Calculated properties

amorphous indium zinc oxide (In0.92Zn0.08O1.46) / r2SCAN with HSE06's shift (remark: a learned potential made the glass) / real part of the refractive index at 633 nm 2.166
amorphous Zn55Al26In13Si6 oxide / r2SCAN with HSE06's shift (remark: a learned potential made the glass) / real part of the refractive index at 633 nm 1.882